## gamma-chlorpropamide (C10H13ClN2O3S)
r2SCAN+rVV10 shifted to the HSE06 gap results
refractive index at 589 nm (at 44° from a): 1.63
refractive index at 589 nm (along b): 1.74
refractive index at 589 nm (at 34° from c): 1.80

## monoclinic lithium lead iron oxide Li4PbFeO6 (C2)
r2SCAN+U shifted to the HSE06 gap results
refractive index at 589 nm (at 50° from b): 1.84
refractive index at 589 nm (at 42° from b): 2.23
refractive index at 589 nm (at 34° from a): 2.54

## CoMnO4 (P2/m)
r2SCAN+U+rVV10 shifted to the HSE06 gap results
refractive index at 589 nm (perpendicular to the ab plane): 2.42
refractive index at 589 nm (along a): 3.10
refractive index at 589 nm (along b): 3.11

## monoclinic Na2Sn(C2O4)2 (C2/c)
r2SCAN shifted to the HSE06 gap results
refractive index at 589 nm (at 47° from c): 1.67
refractive index at 589 nm (along b): 1.77
refractive index at 589 nm (at 29° from a): 1.80

## triclinic HgFeHF6 (P1)
r2SCAN+U shifted to the HSE06 gap results
refractive index at 589 nm (at 45° from c): 1.60
refractive index at 589 nm (at 36° from a): 1.61
refractive index at 589 nm (at 46° from c): 1.66

## AgScP2O7 (C2)
r2SCAN shifted to the HSE06 gap results
refractive index at 589 nm (at 37° from c): 1.74
refractive index at 589 nm (at 48° from a): 1.76
refractive index at 589 nm (along b): 1.76

## orthorhombic strontium cadmium manganese fluoride SrCdMn2F8 (Cmmm)
r2SCAN+U shifted to the HSE06 gap results
refractive index at 589 nm (along a): 1.49
refractive index at 589 nm (along b): 1.48
refractive index at 589 nm (along c): 1.51

## Na3AlSb2 (Ibam)
r2SCAN+rVV10 shifted to the HSE06 gap results
refractive index at 589 nm (along a): 3.98
refractive index at 589 nm (along b): 3.60
refractive index at 589 nm (along c): 4.04